{"compound": "defect chalcopyrite ZnGa2Te4", "space_group": "I-4", "system": "Te on Ga's site, site 2c at 0 0.5 0.25", "method": "r²SCAN+rVV10 with HSE06 band edges", "emission FWHM at 300 K for hole capture in charge state -1 [eV]": 0.24}
{"compound": "brannerite-type V2CdO6", "system": "Mo_{V}", "method": "r²SCAN with HSE06 band edges", "remark": "further charges may be stable", "emission FWHM at 300 K for hole capture in charge state 0 [eV]": 0.44}
{"compound": "orthorhombic Nb6LiCl19", "space_group": "Pmma", "system": "H_{i}", "method": "r²SCAN+rVV10 with HSE06 band edges", "emission FWHM at 300 K for hole capture in charge state 0 [eV]": 0.22}
{"compound": "orthorhombic MgF2", "space_group": "Pbcn", "system": "Zn_{Mg}", "method": "r²SCAN with HSE06 band edges", "remark": "further charges may be stable", "spectral width of the emission at T = 300 K (e⁻ capture, initial q = +1) [eV]": 0.90}
{"compound": "cubic AlLi3N2", "space_group": "Ia-3", "system": "Fe_{Li}", "method": "r²SCAN with HSE06 band edges", "spectral width of the emission at T = 300 K (e⁻ capture, initial q = +2) [eV]": 0.60}
{"compound": "rhombohedral AlCdAsSe", "space_group": "R3m", "system": "Li_{Cd}", "method": "r²SCAN+rVV10 with HSE06 band edges", "remark": "further charges may be stable", "spectral width of the emission at T = 300 K (e⁻ capture, initial q = 0) [eV]": 0.42}
{"compound": "monoclinic BiSr4I5", "space_group": "C2/m", "system": "Li_{Sr}, Wyckoff position 4i (0.5, 0, 0.76)", "method": "r²SCAN+rVV10 with HSE06 band edges", "remark": "further charges may be stable", "spectral width of the emission at T = 300 K (e⁻ capture, initial q = 0) [eV]": 0.32}
{"compound": "tetragonal CdMg3Te4", "space_group": "P-4m2", "system": "V_{Te}, Wyckoff site 2g, x = 0, y = 0.5, z = 0.63", "method": "r²SCAN+rVV10 with HSE06 band edges", "emission FWHM at 300 K for hole capture in charge state +1 [eV]": 0.50}
{"compound": "trigonal PdLaSbO6", "space_group": "P312", "system": "Sb_{Pd}", "method": "r²SCAN with HSE06 band edges", "remark": "further charges may be stable", "emission FWHM at 300 K for hole capture in charge state 0 [eV]": 0.62}
{"compound": "cubic Zn4P6N12S", "space_group": "I-43m", "system": "F_{S}", "method": "r²SCAN with HSE06 band edges", "remark": "further charges may be stable", "emission FWHM at 300 K for hole capture in charge state -1 [eV]": 0.70}
{"compound": "monoclinic VNaO2F2", "space_group": "P21", "system": "Mg_{Na}", "method": "r²SCAN with HSE06 band edges", "remark": "further charges may be stable", "emission FWHM at 300 K for hole capture in charge state 0 [eV]": 0.67}
{"compound": "triclinic Ba8Al10O41B12", "space_group": "P-1", "system": "K_{Ba}, Wyckoff position 2i (0.28, 0.45, 0.86)", "method": "r²SCAN with HSE06 band edges", "remark": "further charges may be stable", "spectral width of the emission at T = 300 K (e⁻ capture, initial q = 0) [eV]": 0.92}
{"compound": "chalcopyrite InAgS2", "space_group": "I-42d", "system": "Fe_{In}", "method": "DD-RSH-CAM", "emission FWHM at 300 K for hole capture in charge state -1 [eV]": 0.34}
{"compound": "Sr3CaHf4O12", "space_group": "Pm", "system": "Fe on Hf's site, site 2c at 0.49 0.25 0.97", "method": "r²SCAN with HSE06 band edges", "spectral width of the emission at T = 300 K (e⁻ capture, initial q = 0) [eV]": 0.75}
{"compound": "monoclinic BaPdP2O8", "space_group": "C2/m", "system": "Cr_{Pd}", "method": "r²SCAN with HSE06 band edges", "remark": "further charges may be stable", "spectral width of the emission at T = 300 K (e⁻ capture, initial q = +1) [eV]": 0.47}
{"compound": "orthorhombic BeSiN2", "space_group": "Pna21", "system": "Si_{N}, 4a position with (x, y, z) = (0.08, 0.62, 0.37)", "method": "r²SCAN with HSE06 band edges", "remark": "further charges may be stable", "emission FWHM at 300 K for hole capture in charge state -1 [eV]": 0.65}
{"compound": "Cu2B2SeS3", "space_group": "C2", "system": "F on Se's site", "method": "r²SCAN with HSE06 band edges", "emission FWHM at 300 K for hole capture in charge state 0 [eV]": 0.34}
{"compound": "B-Ta2O5", "system": "Fe_{Ta}", "method": "r²SCAN with HSE06 band edges", "spectral width of the emission at T = 300 K (e⁻ capture, initial q = -1) [eV]": 0.79}
{"compound": "monoclinic SiSeS", "space_group": "C2/m", "system": "F_{Se}", "method": "r²SCAN+rVV10 with HSE06 band edges", "spectral width of the emission at T = 300 K (e⁻ capture, initial q = +1) [eV]": 0.50}
{"compound": "Na4PbO4", "space_group": "P-1", "system": "Pb on Na's site, site 2i at 0.24 0.98 0.57", "method": "r²SCAN with HSE06 band edges", "remark": "further charges may be stable", "spectral width of the emission at T = 300 K (e⁻ capture, initial q = +2) [eV]": 0.50}
{"compound": "tetragonal ZnAg2SiTe4", "space_group": "I-4", "system": "Si_{Zn}", "method": "r²SCAN+rVV10 with HSE06 band edges", "remark": "further charges may be stable", "spectral width of the emission at T = 300 K (e⁻ capture, initial q = +2) [eV]": 0.24}
{"compound": "tetragonal NaCsTe", "space_group": "P4/nmm", "system": "V_{Cs}", "method": "r²SCAN+rVV10 with HSE06 band edges", "remark": "further charges may be stable", "spectral width of the emission at T = 300 K (e⁻ capture, initial q = 0) [eV]": 0.36}
{"compound": "BaMg3(CO3)4", "space_group": "R32", "system": "Li on Mg's site", "method": "r²SCAN with HSE06 band edges", "remark": "further charges may be stable", "spectral width of the emission at T = 300 K (e⁻ capture, initial q = 0) [eV]": 0.91}
{"compound": "tetragonal MgBaAsF", "space_group": "P4/nmm", "system": "Nd_{Ba}", "method": "r²SCAN with HSE06 band edges", "remark": "further charges may be stable", "emission FWHM at 300 K for hole capture in charge state 0 [eV]": 0.34}